{"formula": "MgSiAsP", "sg": "I212121", "case": "at 600 K", "xc": "DFT (r2SCAN)", "wavenumber below which modes carry 50% of the heat in a polycrystal with 100 nm grains [1/cm]": 72, "wavenumber below which modes carry 90% of the heat in a polycrystal with 100 nm grains [1/cm]": 187}
{"formula": "β-silicon nitride", "sg": "P6₃/m", "case": "(Al_Si + Ge_Si) complex", "xc": "PBE0", "remark": "Al_Si–Ge_Si(-3) has rearranged away from the named sites; some electrons of Al_Si–Ge_Si(-3) may be the host's own", "pair binding energy for Al_Si⁻¹ + Ge_Si⁻² → (Al_Si–Ge_Si)⁻³ (positive if bound) [eV]": -0.68}
{"formula": "Pb₄Eu₃BiO₁₄", "sg": "R-3m", "xc": "r2SCAN shifted to the HSE06 gap", "refractive index perpendicular to the c axis at 589 nm": 2.29, "index of refraction along c at a wavelength of 589 nm": 2.32}
{"formula": "K₂PtTe₃O₁₂", "sg": "R-3m", "xc": "DFT (r2SCAN)", "average QTAIM atomic volume of K [Å³]": 22.3, "average QTAIM atomic volume of Pt [Å³]": 12.5, "average QTAIM atomic volume of Te [Å³]": 8.5, "average QTAIM atomic volume of O [Å³]": 14.4}
{"formula": "YCrS3", "sg": "Pnma", "xc": "DFT (r2SCAN)", "AFM ordering temperature (TN) [K]": 148, "magnetic transition temperature (MFA) [K]": 304, "magnon bandwidth [meV]": 68, "min. magnon speed [km s⁻¹]": 7.3}
{"formula": "BeSnP2", "sg": "I-42d", "case": "Sn on P's site", "xc": "r2SCAN with HSE06 band edges", "ZPL for capture of a valence-band hole (initial charge state -1) [eV]": 0.91, "reorganisation energy λ for hole capture by a centre of charge -1 [eV]": 0.17, "mean phonon energy ħω for hole capture at q = -1 [meV]": 53, "lower bound on the electron–phonon coupling strength (Huang–Rhys S) for hole capture at defect charge -1": 3.2, "ΔEb (classical, nonradiative hole capture, q = -1) [eV]": 0.84, "emission peak energy for radiative hole capture in charge state -1 [eV]": 0.75}
{"formula": "Ba3CuPtO6", "sg": "C2/c", "xc": "r2SCAN+U", "magnetic transition temperature (MFA) [K]": 13, "Weiss temperature [K]": -13, "magnon bandwidth [meV]": 6.5, "maximum magnon velocity v_max [km s⁻¹]": 5.7}
{"formula": "NiCu₂Al₃", "sg": "Cmmm", "xc": "DFT (r2SCAN)", "bare Drude plasma energy [eV]": 6.42, "smallest principal value of unscreened ħω_p [eV]": 6.05, "lowest plasmon excitation energy [eV]": 17.28, "LSPR quality factor −ε′/ε″ (λ = 633 nm)": 0.10, "percentage of solar radiation absorbed by an opaque slab [%]": 37, "luminous transmittance of a 10 nm thick film [%]": 15}
{"formula": "Fd-3m Si(110) on I-42d CuAlS2(110), fit 2", "xc": "r2SCAN+rVV10 with dielectric-dependent hybrid r2SCAN band edges", "remark": "not checked against measurements", "valence band step from CuAlS₂ to Si [eV]": 1.48, "conduction band step from CuAlS₂ to Si [eV]": -0.84}
{"formula": "La₄Au₉Al₁₃", "sg": "P-6m2", "xc": "DFT (r2SCAN)", "interband imaginary permittivity ε″ at 0.5 eV": 88, "interband imaginary permittivity ε″ at 0.75 eV": 58, "interband imaginary permittivity ε″ at 1 eV": 37, "interband imaginary permittivity ε″ at 1.25 eV": 27, "interband imaginary permittivity ε″ at 1.5 eV": 22, "interband imaginary permittivity ε″ at 2 eV": 16}
{"formula": "Ba7Sb4O", "sg": "C2/m", "xc": "r2SCAN+rVV10", "average QTAIM atomic volume of Ba [Å³]": 32.6, "average QTAIM atomic volume of Sb [Å³]": 62.3, "average QTAIM atomic volume of O [Å³]": 24.1}
{"formula": "Ce₂PuTaN₅", "sg": "Cmc2₁", "xc": "DFT (r2SCAN)", "saturation magnetization [T]": 0.53, "P(EF) [%]": 98}